{"compound": "GeMoO4", "space_group": "I4_1md", "method": "r2SCAN+U", "maximum phonon frequency [cm⁻¹]": 800, "⟨ωph⟩ [cm⁻¹]": 409, "Debye temperature ΘD based on the mean phonon frequency ⟨ω⟩ [K]": 784, "largest gap in the phonon spectrum [cm⁻¹]": 21, "zero-point vibrational energy [meV atom⁻¹]": 76.0, "gravimetric heat capacity at constant volume (298 K) [J/(g K)]": 0.462}
{"compound": "CsHS2O7", "space_group": "P-1", "method": "r²SCAN", "maximum phonon frequency [cm⁻¹]": 2874, "highest LO phonon frequency at Γ [cm⁻¹]": 2874, "⟨ωph⟩ [cm⁻¹]": 587, "Debye temperature ΘD based on the mean phonon frequency ⟨ω⟩ [K]": 1126, "largest gap in the phonon spectrum [cm⁻¹]": 1361, "zero-point vibrational energy [meV atom⁻¹]": 109.1}
{"compound": "Ti5B6", "space_group": "Cmmm", "method": "r²SCAN", "maximum phonon frequency [cm⁻¹]": 839, "⟨ωph⟩ [cm⁻¹]": 461, "Debye temperature ΘD based on the mean phonon frequency ⟨ω⟩ [K]": 885, "largest gap in the phonon spectrum [cm⁻¹]": 95, "zero-point vibrational energy [meV atom⁻¹]": 85.8, "gravimetric heat capacity at constant volume (298 K) [J/(g K)]": 0.604}
{"compound": "SrSiF", "space_group": "R-3m", "method": "r²SCAN", "maximum phonon frequency [cm⁻¹]": 387, "⟨ωph⟩ [cm⁻¹]": 216, "Debye temperature ΘD based on the mean phonon frequency ⟨ω⟩ [K]": 414, "largest gap in the phonon spectrum [cm⁻¹]": 0, "zero-point vibrational energy [meV atom⁻¹]": 40.1, "gravimetric heat capacity at constant volume (298 K) [J/(g K)]": 0.502}